Calculated properties

HISS predicts that cubic Fr2MnI6 in Fm-3m, no. 225 has a maximum local spin moment of 4.176 μ_B.
r2SCAN predicts that SnB4S7 in Pmn21 (remark: signs depend on the cell's orientation) has a piezoelectric tensor component e15 of 0.05 C m⁻², a piezoelectric tensor component e24 of 0.26 C m⁻², a piezoelectric tensor component e31 of 0.27 C m⁻², a piezoelectric tensor component e32 of 0.25 C m⁻² and a piezoelectric tensor component e33 of 0.48 C m⁻².
r2SCAN+U gives triclinic CuMn2(PO4)3 in P-1, no. 2 an effective valence band density of states (300 K) of 8.3e+20 per cm³, a ΔE to next VB (same spin) of 0.09 eV and an absolute VBM↑–VBM↓ separation of 0.49 eV.
HSE06 gives LaCuSb2O7Cl in P4/mmm (at 6 GPa) a maximum local spin moment of 0.779 μ_B.
r2SCAN predicts that tetragonal Hf4Fe3Ru in P4/mmm, no. 123 has a maximum local spin magnetic moment μ_spin within a sphere of 1.16 μ_B.
PET-OMAD-S (machine-learned potential) predicts that trigonal LaY2NC2 in P-3m1, no. 164 ((0001)-plane biaxial strain: -2%) has a lowest zone-centre optic mode frequency (negative when imaginary) of 77.01 1/cm.
r2SCAN gives orthorhombic SrCu2ZnGa in Imm2, no. 44 a mean Bader charge on strontium atoms of 1.38 e, a mean Bader charge on copper atoms of -0.41 e, a mean Bader charge on zinc atoms of -0.32 e and a mean Bader charge on gallium atoms of -0.23 e.
WC gives tetragonal ScGaAl2N4 in P-42m, no. 111 (-4.5% strain along the [001] axis, no transverse cell relaxation) a strain energy per atom of 19.62 meV per atom and a stress along the uniaxial loading direction (positive for tension) of -11.35 GPa.
HSE06 gives tetragonal LaAlSiO in P4/nmm, no. 129 a ρ of 4.51 g/cm3 and a decomposition energy (negative if stable) of 120 meV per atom.
HSE06+BSE gives tetragonal BaMgW2O8 in I-4m2, no. 119 a binding energy of the lowest Q = 0 exciton of 1.615 eV, an E_X (lowest bright state) of 4.223 eV and a 589 nm refractive index with excitonic contributions included of 1.885.
r2SCAN predicts that tetragonal LaRhGe in I4_1md, no. 109 has an enthalpy of formation of -1.0 eV per atom.
r2SCAN predicts that tetragonal Mg2SnS4 in P4_122, no. 91 has an electron mass m* in the basal (ab) plane of 0.60 m₀ and a c-axis electron effective mass of 0.90 m₀.